First-principles data

Compound  Symmetry  Functional  Result
Pt3MgO4  C2/m  DFT-r2SCAN  current spin polarisation (positive for majority spin) 0.0 %; largest principal value of the plasma frequency tensor 5.39 eV; resistivity–MFP product 25.6 10⁻¹⁶ Ω m²; best-axis ρλ product 16.2 10⁻¹⁶ Ω m²; root-mean-square band velocity at EF 9.54 10⁵ m/s
Al9Ag3Cu  I4mm  r²SCAN+rVV10  current spin polarisation (positive for majority spin) 0.0 %; root-mean-square band velocity at EF 9.83 10⁵ m/s; minimum plasma frequency over all directions 4.33 eV; resistivity–MFP product 10.6 10⁻¹⁶ Ω m²; best-axis ρλ product 8.3 10⁻¹⁶ Ω m²; resistivity × electron MFP, worst axis 23.8 10⁻¹⁶ Ω m²
half-Heusler FeTiSb  -  DFT-PBE  current spin polarisation (positive for majority spin) -85 %; difference in squared plasma frequency (majority spin minus minority spin) -6.5 eV²
Zr2AsTe  P63/mmc  DFT-r2SCAN  current spin polarisation (positive for majority spin) 0.0 %
BeTiSi  P4/nmm  DFT-r2SCAN  current spin polarisation (positive for majority spin) 0.0 %
Zr3P  I-4  DFT-r2SCAN  current spin polarisation (positive for majority spin) 0.0 %; minimum plasma frequency over all directions 1.24 eV; largest principal value of the plasma frequency tensor 1.75 eV; resistivity–MFP product 43.7 10⁻¹⁶ Ω m²; best-axis ρλ product 29.1 10⁻¹⁶ Ω m²; resistivity × electron MFP, worst axis 58.5 10⁻¹⁶ Ω m²
AlSr4Si7  R3  DFT-r2SCAN  current spin polarisation (positive for majority spin) 0.0 %; minimum plasma frequency over all directions 1.82 eV; largest principal value of the plasma frequency tensor 2.04 eV; resistivity–MFP product 55.9 10⁻¹⁶ Ω m²; best-axis ρλ product 51.6 10⁻¹⁶ Ω m²; resistivity × electron MFP, worst axis 67.3 10⁻¹⁶ Ω m²
K2PtH5  P4/mmm  r²SCAN+rVV10  current spin polarisation (positive for majority spin) 0.0 %; root-mean-square band velocity at EF 8.40 10⁵ m/s; minimum plasma frequency over all directions 1.42 eV; resistivity–MFP product 42.3 10⁻¹⁶ Ω m²; best-axis ρλ product 19.9 10⁻¹⁶ Ω m²; resistivity × electron MFP, worst axis 96.0 10⁻¹⁶ Ω m²
Ni3Mg2Si  R-3m  DFT-r2SCAN  current spin polarisation (positive for majority spin) 0.0 %